Task: estimate the r2SCAN result for dilute-limit As incorporation in θ-TaN in #187.
Answer: enthalpy of solution of As 3.24 eV, enthalpy of solution of As at saturation 3.94 eV and As impurity relaxation volume Ω<sub>rel</sub> 13.5 Å^3